DFT results

Calculations on Tl2ICl [R3m] with r²SCAN+rVV10 yield a mean electron mass of 0.54 m_e.

With r²SCAN+U, we obtain for the (010) surface plane of HfVO4 [C2/m] (top layer HfVO4, then HfVO4) a moment within spheres of topmost atoms (V) of 0.72 μB.

Calculations on amorphous In2O3–HfO2–SnO2–WO3 (30.7 mol% In2O3, 35.3 mol% HfO2, 24.8 mol% SnO2, 9.2 mol% WO3) with r²SCAN+rVV10 (remark: a learned potential made the glass; this method failed its lab check; its conductivities tend to be low) yield a Allen-Feldman thermal conductivity (100 K) of 0.412 W/(m K), a Allen-Feldman thermal conductivity (150 K) of 0.547 W/(m K), a Allen-Feldman thermal conductivity (200 K) of 0.644 W/(m K), a Allen-Feldman thermal conductivity (250 K) of 0.713 W/(m K), a Allen-Feldman thermal conductivity (400 K) of 0.822 W/(m K) and a Allen-Feldman thermal conductivity (500 K) of 0.855 W/(m K).

Calculations on LuAg2 [I4/mmm] with PET-OMAD-S (machine-learned potential) yield a lowest optical phonon at the zone centre (negative if imaginary) of 117.3 cm⁻¹.

With PET-MAD-S 1.6 (machine-learned potential), we obtain for CdZrZn2 [P4/mmm] (lattice fixed to that of MgZrZn2) a lowest optical phonon at the zone centre (negative if imaginary) of 93.62 cm⁻¹.

Calculations on Ta2WTiSe8 [P-6m2] with HSE06+D3(BJ) yield a density of states within about 0.4 eV of the Fermi level of 0.284 states/eV per atom.

With DFT (r2SCAN), we obtain for MgGeTeO6 [P-31c] a highest phonon frequency of 766 cm-1, a highest longitudinal phonon frequency at gamma of 766 cm-1, a mean phonon frequency of 427 cm-1, a Debye temperature of the mean phonon frequency of 820 K, a widest phonon gap of 19 cm-1 and a zero point energy of 79.5 meV/atom.

With r²SCAN+rVV10, we obtain for BaCa2MgTe4 [Cmcm] a field gradient Vzz (Ba) of -3.98 ×10²¹ V/m², a field gradient's asymmetry (Ba) of 0.22, a quadrupole coupling size (Ba) of 22.7 MHz, a highest NQR line (Ba) of 11.5 MHz, a field gradient Vzz (Ca) of 0.95 ×10²¹ V/m² and a field gradient's asymmetry (Ca) of 0.22.

Calculations on the (001) surface plane of Mn4Tl3As4 [I4/mmm] with DFT (r2SCAN) yield a surface energy of 0.1 J/m2.

Calculations on Zn2TiO4 [C2/m] with DFT (r2SCAN) yield a bulk over shear modulus of 1.55, a longitudinal sound speed of 5.41 km/s, a transverse sound speed of 3.18 km/s, a mean sound speed of 3.53 km/s, a Debye temperature of 469 K and a minimum lattice thermal conductivity of 1.3 W/(m K).

Calculations on CaB2F8 [P-3m1] ((0001) plane strained biaxially by -0.8%) with r²SCAN0 yield a calculated band gap of 11.7 eV.

Calculations on MnIrTe [F-43m] with PBEsol+DMFT yield a largest lasting moment of a d shell in the paramagnet of 3.804 μB and a largest instantaneous moment of a d shell of 3.921 μB.